Computed values

trigonal Nb$_{2}$C (diniobium carbide) (space group No. 164), under biaxial strain of +0.8% in the (10-10) plane / HSE06 / calculated band gap 0.00 eV [measured: unstrained NbC0.5 (alloy, orthorhombic): band gap = 0 eV (a metal, no gap)]
wurtzite silicon carbide / evGW0 from r²SCAN / least direct gap by evGW0 5.50 eV [measured: SiC (cubic, F-43m): smallest direct gap = 6.0 eV (300 K)]
trigonal WMo$_{2}$Te$_{2}$Se$_{2}$S$_{2}$ (space group No. 156) / r²SCAN+rVV10 / interband ε2 (3 eV) 13 / interband ε2 (5 eV) 12
tetragonal WFe$_{4}$Al$_{5}$ (space group No. 123) / r²SCAN / elastic constant (C11) 377 GPa / elastic constant (C12) 7.1 GPa / elastic constant (C13) 94.9 GPa / elastic constant (C33) 221 GPa / elastic constant (C44) 99.9 GPa / elastic constant (C66) 16.4 GPa
tetragonal Sc$_{4}$AsSe$_{3}$ (space group No. 139) / PBEsol / resistivity at 300 K of a square wire 8 nm wide 29.8 μΩ cm
cubic K$_{8}$SnSb$_{4}$ (space group No. 227), at T = 300 K / r²SCAN+rVV10 / median free path (heat carriers) 29 nm / median speed (heat carriers) 1.6 km/s / median lifetime (heat carriers) 15 ps
Zr3NiAu2Al3 (space group P-62m) / r²SCAN / bulk modulus 146 GPa
trigonal LaRhPdIn (space group No. 164) / r²SCAN (remark: metallic, and in good metals electrons carry most of the heat) / bulk over shear modulus 2.85 / longitudinal sound speed 3.66 km/s / transverse sound speed 1.79 km/s / mean sound speed 2.01 km/s / Debye temperature 215 K / minimum lattice thermal conductivity 0.52 W/(m K)